Ge1 S3 Sc4 (I4/mmm) by DFT (r2SCAN) → formation energy relative to the convex hull 0.0 meV/atom, E_coh 5.46 eV atom⁻¹, total DOS at the Fermi energy 0.37 per eV per atom, unrenormalized Sommerfeld coefficient γ_0 6.96 mJ/(mol K²), mass density 3.90 g cm⁻³